Simulation summary

C12H22BN [P21]
functional: r2SCAN+rVV10
bulk/shear modulus ratio: 1.77
longitudinal sound velocity: 4.09 km/s
transverse sound velocity: 2.32 km/s
average sound velocity: 2.58 km/s
characteristic Debye temperature Θ: 397 K
glass limit of κ_lat: 1.3 W/mK

monoclinic RbTaO3 [C2/m], holes
functional: r2SCAN with spin–orbit coupling
remark: The holes are so heavy that they may hop rather than move in bands, which the calculation assumes
thermoelectric power (TEP) at 300 K with doping of 1e+18 per cubic centimetre: 737 μV/K
thermoelectric power (TEP) at 300 K with doping of 1e+19 per cubic centimetre: 539 μV/K
thermoelectric power (TEP) at 300 K with doping of 1e+20 per cubic centimetre: 340 μV/K
thermoelectric power (TEP) at 300 K with doping of 1e+21 per cubic centimetre: 136 μV/K

Mo2Si [P-31m, No. 162]
functional: r2SCAN
logarithmic average phonon frequency ω_log in r2SCAN: 15.0 meV
λ_L (clean limit, r2SCAN): 72 nm
clean-limit coherence length (r2SCAN): 2116 nm
electron–phonon coupling constant times mean square phonon energy in r2SCAN: 188 meV²

CaMgCuAl [C2/m, No. 12]
functional: r2SCAN
average Ca Bader charge: 1.31 e
average Mg Bader charge: 0.64 e
average Cu Bader charge: -1.81 e
average Al Bader charge: -0.15 e

Ca2Au7Zn12 [P-6, No. 174]
functional: r2SCAN
worst-axis ρ_0λ: 19.7 ×10⁻¹⁶ Ω m²

Mn2Co3Ir [P-3m1, No. 164]
functional: r2SCAN
bulk modulus B: 203 GPa

Ba2SrV2O8 [R-3m]
functional: PET-MAD-S 1.6 (machine-learned potential)
remark: doubtful: the cell and its end members may not have kept one structure
formation energy referenced to the R-3m phases of Ba3V2O8 and Sr3V2O8: 15.70 meV per atom

ordered Hf0.75Ti0.25O2 [P-1, No. 2]
functional: r2SCAN
root-mean-square displacement of hafnium atoms along a at 298 K: 0.056 Å
Hf rms displacement from equilibrium along b, ⟨u_b²⟩^(1/2), at 298 K: 0.053 Å
rms displacement of Hf along c at 298 K: 0.053 Å
root-mean-square displacement of titanium atoms along a at 298 K: 0.063 Å
Ti rms displacement from equilibrium along b, ⟨u_b²⟩^(1/2), at 298 K: 0.066 Å
rms displacement of Ti along c at 298 K: 0.064 Å

SrMnRhO6 [P312], at 600 K
functional: r2SCAN
median phonon group velocity (heat-carrying modes, minimum-κ direction): 1.9 km/s
median lifetime of the phonons responsible for heat conduction along the hardest heat-flow direction: 4.6 ps

AgInSe1.5S0.5 [I-42d], random alloy
functional: r2SCAN+rVV10
enthalpy of mixing: 1.6 meV per atom
symmetric Margules parameter W: 0.017 eV per shared site
mass density: 5.56 g cm⁻³
relative volume deviation from Vegard's law: -0.2 %

Ni2PdAs [Cmcm]
functional: r2SCAN
modulus of rigidity (G): 45.9 GPa
Young's modulus: 127 GPa
Poisson's ratio: 0.38
mass density: 9.61 g cm⁻³
bulk modulus under hydrostatic loading: 178 GPa
A^U: 0.76

Y3IrIn3Si2 [P-62m, No. 189]
functional: r2SCAN
C11: 167 GPa
C12: 52.3 GPa
C13: 63.0 GPa
C33: 173 GPa
C44: 79.7 GPa

BaMgIn11 [C2/m, No. 12], (001) surface plane, top layer 2 In, then 2 In and MgIn
functional: r2SCAN
work function: 4.13 eV

HoCuGe [P63mc, No. 186]
functional: r2SCAN
unscreened plasma frequency: 2.07 eV
square root of the mean-square Fermi velocity: 4.78 ×10⁵ m/s
product of electrical resistivity ρ and carrier mean free path λ: 60.4 ×10⁻¹⁶ Ω m²
lowest plasma frequency ω_p: 1.32 eV
max. plasma freq.: 2.35 eV
electrical resistivity times electron mean free path (ρ·λ) for transport along the best axis: 48.0 ×10⁻¹⁶ Ω m²

Zn8Al [I4/mmm]
functional: r2SCAN
unscreened plasma frequency: 10.41 eV
square root of the mean-square Fermi velocity: 14.7 ×10⁵ m/s
product of electrical resistivity ρ and carrier mean free path λ: 7.03 ×10⁻¹⁶ Ω m²
lowest plasma frequency ω_p: 10.24 eV
max. plasma freq.: 10.74 eV
electrical resistivity times electron mean free path (ρ·λ) for transport along the best axis: 6.62 ×10⁻¹⁶ Ω m²

WSeS on ZrSe2
functional: r2SCAN+rVV10 with HSE06 band edges
CBM of WSeS relative to ZrSe2: 0.894 eV